* Ni7Pd2 [P-31m]: EAM (force field) unit cell volume (Z = 1) 107.3 Å³
* In2GaAlO6 [Pm]: DFT (r2SCAN) unit cell volume 111.8 Å³, number of formula units Z 1
* Sc6NiPd2Zn3 [Cmmm]: PET-OMat-S (machine-learned potential) cell volume V (Z = 2) 435.1 Å³, volume per atom 18.13 Å³
* ScInN2 [P4/mmm]: PET-OMat-S+D3(BJ) (machine-learned potential) volume of the unit cell 48.07 Å³, number of atoms in the cell 4
* LiAgFeF6 [P42nm]: r²SCANh conventional cell volume 215.5 Å³, number of atoms in the cell 18, volume per atom 11.97 Å³
* Ga4SbAs2P [P-42m]: GFN1-xTB (tight binding) conventional cell volume 198.6 Å³, number of formula units Z 1, volume per atom 24.82 Å³
* LaYAl2O6 [Imm2]: AM05 conventional cell volume 209.7 Å³, number of formula units Z 2
* Lu2TeSeH2 [P-6m2]: DFT (r2SCAN) volume of the conventional unit cell 101.2 Å³, number of formula units Z 1
* TiSi2C3 [P3m1]: DFT (r2SCAN) volume of the conventional unit cell (Z = 1) 67.43 Å³
* Pt2SeCl2 [Imm2]: r²SCAN+rVV10 cell volume V 220.8 Å³, number of atoms in the cell 10
* IrNi2Si6 [P-3m1]: PET-OMat-S (machine-learned potential) conventional cell volume 127.1 Å³, number of formula units Z 1
* Mg3IrGa3Ge2 [P-62m]: DFT (PBEsol) unit-cell volume 156.9 Å³, number of formula units Z 1
* MoSi2-type Au2Al [I4/mmm]: DFT (PBEsol) unit cell volume 96.85 Å³, number of atoms in the cell 6, volume per atom 16.14 Å³
* Al3GaO6 [Cm]: MACE-MPA-0+D3(BJ) (machine-learned potential) volume of the conventional unit cell 194.5 Å³, number of formula units Z 2, volume per atom 9.723 Å³
* W8CoPtSi2 [P422]: DFT (PBEsol) unit cell volume (12 atoms) 175.2 Å³
* NaAgCl2 [Pmmn]: DFT (PBE) unit cell volume (8 atoms) 182.2 Å³, volume per atom 22.78 Å³